Simulation summary

| Formula | Symmetry | Functional | Result |
|---|---|---|---|
| RhTi$_{5}$Al$_{6}$ | P4/mmm | MACE-MPA-0 (machine-learned potential) | unit-cell volume (Z = 1) 189.3 Å³; volume per atom 15.77 Å³ |
| rock-salt GdAs | - | DFT-PBE | unit-cell volume (8 atoms) 204.6 Å³ |
| CsRb2Ag3AsP | R3m | TM | unit-cell volume (hexagonal axes, 24 atoms) 688.3 Å³ |
| Ga4NP2As | Cm | MACE-MPA-0 (machine-learned potential) | unit-cell volume (16 atoms) 302.5 Å³; volume per atom 18.91 Å³ |
| pyrochlore Lu2Zr2O7 | Fd-3m | MACE-MPA-0 (machine-learned potential) | unit-cell volume (Z = 8) 1143 Å³; volume per atom 12.98 Å³ |
| Mo$_{2}$AlSi$_{3}$ | C2 | DFT-r2SCAN | unit-cell volume 165.0 Å³; number of atoms in the cell 12 |
| Y$_{3}$MnB$_{7}$ | Cmcm | DFT-PBE | unit-cell volume (Z = 4) 502.9 Å³ |
| TaNbSi2C4 | P3m1 | DFT (LDA) | unit-cell volume 96.29 Å³; number of atoms in the cell 8 |
| Pd5CuBi2 | Pmma | DFT-r2SCAN | unit-cell volume 273.0 Å³; number of atoms in the cell 16; volume per atom 17.06 Å³ |
| TaZrVN$_{3}$ | P$\bar{6}$ | SevenNet-0 (machine-learned potential) | unit-cell volume (6 atoms) 68.59 Å³; volume per atom 11.43 Å³ |
| NaAgLi$_{2}$H$_{8}$N$_{4}$ | C2 | DFT-PBEsol | unit-cell volume (Z = 2) 307.1 Å³ |
| CaLaMnTaO$_{6}$ | P2$_{1}$ | r2SCAN+U | unit-cell volume 257.0 Å³; number of formula units Z 2; volume per atom 12.85 Å³ |